DFT results

compound	symmetry	theory	remark	result
In2GaAl2As5	I-4m2	r2SCAN	doubtful	relative permittivity ε_r (electronic contribution, averaged over directions) 10.36; mean long-wavelength refractive index 3.218
calcium nitride fluoride	Fd-3m	PBEsol	-	relative permittivity ε_r (electronic contribution, averaged over directions) 4.448; mean long-wavelength refractive index 2.109; Δn (n_e − n_o) 0.000
ZnCd2MgSe4	P3m1	PBEsol	doubtful	relative permittivity ε_r (electronic contribution, averaged over directions) 6.815; orientation-averaged phonon thermal conductivity at 300 K 4.744 W/m·K; lattice thermal conductivity κ_⊥ (normal to c) at 300 K 5.176 W/m·K; lattice thermal conductivity κ_L along c at 300 K 3.880 W/m·K; κ_l,avg (300 K, no isotope scattering) 4.864 W/m·K; mean long-wavelength refractive index 2.611
In2TlCsI4	P2/m	PBEsol	-	relative permittivity ε_r (electronic contribution, averaged over directions) 5.612; mean long-wavelength refractive index 2.369
C18H4F4N4Te4	P-1	r2SCAN+D4	doubtful	relative permittivity ε_r (electronic contribution, averaged over directions) 4.600; mean long-wavelength refractive index 2.145
InTlBr3	R3	PBEsol	-	relative permittivity ε_r (electronic contribution, averaged over directions) 5.591; mean long-wavelength refractive index 2.365
Au2RbCs3As2	Pm	r2SCAN	doubtful	relative permittivity ε_r (electronic contribution, averaged over directions) 6.263; mean long-wavelength refractive index 2.503
Ca3S5O	Imm2	PBEsol	doubtful	relative permittivity ε_r (electronic contribution, averaged over directions) 5.366; mean long-wavelength refractive index 2.316
Fr4Au4Se3S	Imm2	r2SCAN	-	relative permittivity ε_r (electronic contribution, averaged over directions) 4.282; mean long-wavelength refractive index 2.069
ScLu3N2O3	Cm	r2SCAN	-	relative permittivity ε_r (electronic contribution, averaged over directions) 5.071; mean long-wavelength refractive index 2.252
RbNaCdO2	C2/m	r2SCAN	-	relative permittivity ε_r (electronic contribution, averaged over directions) 3.562; mean long-wavelength refractive index 1.887
barium platinate	P6_3mc	PBEsol	-	relative permittivity ε_r (electronic contribution, averaged over directions) 5.084; mean long-wavelength refractive index 2.255; Δn (n_e − n_o) 0.561